First-principles data

orthorhombic PbCrO4B (Pnma), at T = 600 K
functional: r2SCAN+U
lattice thermal conductivity: 3.4 W m-1 K-1
lattice thermal conductivity κl in the absence of isotopic disorder: 3.4 W m-1 K-1
phonon thermal conductivity for a grain size of 100 nm: 2.5 W m-1 K-1
phononic thermal diffusivity: 1.1 mm²/s
constant-volume heat capacity: 2.96 MJ/(m³ K)
heat-capacity-weighted relative anharmonic linewidth (% of phonon frequency): 2.6

hexagonal Mo2Cs3Br9 (P63/mmc), at T = 300 K
functional: r2SCAN+U+rVV10
a-axis lattice thermal conductivity: 0.41 W m-1 K-1
lattice thermal conductivity along the b axis: 0.41 W m-1 K-1
κph ∥ c: 0.43 W m-1 K-1

rhombohedral NiZnF6 (R-3), at T = 600 K
functional: r2SCAN+U
a-axis lattice thermal conductivity: 2.8 W m-1 K-1
lattice thermal conductivity along the b axis: 2.8 W m-1 K-1
κph ∥ c: 3.8 W m-1 K-1

Ca2TiO4 (Fddd), at 600 K
functional: r2SCAN
lattice thermal conductivity: 2.9 W m-1 K-1
lattice thermal conductivity κl in the absence of isotopic disorder: 2.9 W m-1 K-1
phonon thermal conductivity for a grain size of 100 nm: 2.5 W m-1 K-1
phononic thermal diffusivity: 1.1 mm²/s
constant-volume heat capacity: 2.68 MJ/(m³ K)
heat-capacity-weighted relative anharmonic linewidth (% of phonon frequency): 6.0

Mg2TiSnO6 (R3), at 300 K
functional: r2SCAN
lattice thermal conductivity: 10 W m-1 K-1
lattice thermal conductivity κl in the absence of isotopic disorder: 10 W m-1 K-1
phonon thermal conductivity for a grain size of 100 nm: 5.8 W m-1 K-1
phononic thermal diffusivity: 3.5 mm²/s
constant-volume heat capacity: 2.89 MJ/(m³ K)
heat-capacity-weighted relative anharmonic linewidth (% of phonon frequency): 1.5

K2BeO2 (P21/c), at 300 K
functional: r2SCAN
a-axis lattice thermal conductivity: 1.2 W m-1 K-1
lattice thermal conductivity along the b axis: 0.89 W m-1 K-1
κph ∥ c: 1.1 W m-1 K-1

orthorhombic AlAgSeS (I212121), at T = 300 K
functional: r2SCAN
lattice thermal conductivity: 0.70 W m-1 K-1
lattice thermal conductivity κl in the absence of isotopic disorder: 0.70 W m-1 K-1
phonon thermal conductivity for a grain size of 100 nm: 0.63 W m-1 K-1
phononic thermal diffusivity: 0.43 mm²/s
constant-volume heat capacity: 1.64 MJ/(m³ K)
heat-capacity-weighted relative anharmonic linewidth (% of phonon frequency): 5.0

half-Heusler BiPdSc, at T = 600 K
functional: r2SCAN
lattice thermal conductivity: 4.3 W m-1 K-1
lattice thermal conductivity κl in the absence of isotopic disorder: 4.3 W m-1 K-1
phonon thermal conductivity for a grain size of 100 nm: 2.6 W m-1 K-1
phononic thermal diffusivity: 2.3 mm²/s
constant-volume heat capacity: 1.82 MJ/(m³ K)
heat-capacity-weighted relative anharmonic linewidth (% of phonon frequency): 1.6

orthorhombic CrGaSe3 (Pnma), at T = 600 K
functional: r2SCAN
a-axis lattice thermal conductivity: 2.5 W m-1 K-1
lattice thermal conductivity along the b axis: 8.8 W m-1 K-1
κph ∥ c: 2.8 W m-1 K-1

Sn2Se3S (Pm), at 300 K
functional: r2SCAN+rVV10
lattice thermal conductivity: 6.7 W m-1 K-1
lattice thermal conductivity κl in the absence of isotopic disorder: 6.8 W m-1 K-1
phonon thermal conductivity for a grain size of 100 nm: 4.2 W m-1 K-1
phononic thermal diffusivity: 4.4 mm²/s
constant-volume heat capacity: 1.54 MJ/(m³ K)
heat-capacity-weighted relative anharmonic linewidth (% of phonon frequency): 1.8

monoclinic RuPSe (P21/c), at T = 300 K
functional: r2SCAN
a-axis lattice thermal conductivity: 27 W m-1 K-1
lattice thermal conductivity along the b axis: 27 W m-1 K-1
κph ∥ c: 30 W m-1 K-1

Sm3AgSiS7 (P63), at 600 K
functional: r2SCAN
lattice thermal conductivity: 1.2 W m-1 K-1
lattice thermal conductivity κl in the absence of isotopic disorder: 1.2 W m-1 K-1
phonon thermal conductivity for a grain size of 100 nm: 1.0 W m-1 K-1
phononic thermal diffusivity: 0.62 mm²/s
constant-volume heat capacity: 1.87 MJ/(m³ K)
heat-capacity-weighted relative anharmonic linewidth (% of phonon frequency): 4.7